DFT results

Zr2CuPdAl2 (C2/m) by AM05 (remark: doubtful: a missing or small moment may come from starting with too little spin, or none) -> magnetic moment 0.00 μB per formula unit
Ba8AgZn7(CO3)8F16 (P-6) by r2SCAN (remark: the magnetic order is undecided) -> magnetic moment 1.00 μB per formula unit
Co₂Pt₂Cu (Imm2) by PBEsol (remark: another spin order may be lower) -> magnetic moment 4.01 μB per formula unit
Sr₂Cr₄O₉F₂ (C2/m) by r2SCAN (remark: another spin order may be lower) -> magnetic moment 8.0 μB per formula unit
VCo₂B₄ (Immm) by r2SCAN -> magnetic moment 0.00 μB per formula unit
Ti₃PtN (P4/mbm) by r²SCAN+rVV10 -> magnetic moment 0.00 μB per formula unit
Dy₃Ga₅O₁₂ garnet by HSE06 (remark: 4f moments left out) -> magnetic moment 0.00 μB per formula unit
NaPrP₂S₆ (P2₁/c) by r2SCAN (remark: 4f moments left out) -> magnetic moment 0.00 μB per formula unit
TaPtTe₅ (Cmcm) by rev-vdW-DF2 -> magnetic moment 0.00 μB per formula unit
HfTaPt4 (Amm2) by r2SCAN -> magnetic moment 0.00 μB per formula unit
SrFeGe₂O₆ (C2/c) by PBE+U (remark: other calculations of this phase find no net moment) -> magnetic moment 4.0 μB per formula unit
EuHCl (P4/nmm) by LDA+U -> magnetic moment 7.00 μB per formula unit
La3GaN4 (Pmc21) by r2SCAN -> magnetic moment 0.00 μB per formula unit
Rb₈Fe₂Au₇As₂ (I4/mmm) by r2SCAN -> magnetic moment 0.00 μB per formula unit
Li14Cu2O9 (P-3) by r2SCAN (remark: another spin order may be lower) -> magnetic moment 2.0 μB per formula unit
FeGa2(PO4)3 (C2) by r²SCAN+U -> magnetic moment 0.00 μB per formula unit
AlSb₃O₃F₆ (R3̄) by r2SCAN -> magnetic moment 0.00 μB per formula unit
Cs₄ScPu₃S₈ (R3̄m) by r²SCAN+rVV10 -> magnetic moment 15.00 μB per formula unit
BaGa4 (I4/mmm) by r2SCAN -> magnetic moment 0.00 μB per formula unit
Bi3IrBr2 (Cmcm) by PBE -> magnetic moment 0.00 μB per formula unit
NbW₂B₄ (Immm) by r2SCAN -> magnetic moment 0.00 μB per formula unit
LaNi4Pd (Cmmm) by r2SCAN -> magnetic moment 1.66 μB per formula unit
Y₃Fe₂Co₆Ni (R3̄m) by r2SCAN -> magnetic moment 13.09 μB per formula unit
titanium silicon carbide (P6₃/mmc) by B3LYP -> magnetic moment 0.00 μB per formula unit
cubic Laves phase TiCo₂ by r2SCAN -> magnetic moment 2.06 μB per formula unit
nickel trichloride (R3̄) by rev-vdW-DF2+SOC (remark: other calculations of this phase find no net moment) -> magnetic moment 1.00 μB per formula unit
Mn₆Fe₇ (C2/m) by r2SCAN -> magnetic moment 0.00 μB per formula unit
CsBaBr₃ (Pnma) by r²SCAN+rVV10 -> magnetic moment 0.00 μB per formula unit
Co₂Pt₅Ni₃ (C2/m) by optB88-vdW (remark: another spin order may be lower) -> magnetic moment 7.57 μB per formula unit
CrCl₆ (P3̄1m) by mTASK -> magnetic moment 0.00 μB per formula unit
PtNi₃ (R3̄m) by AM05 -> magnetic moment 2.28 μB per formula unit
TiBiCo₂O₆ (R3) by PBE (remark: another spin order may be lower) -> magnetic moment 3.00 μB per formula unit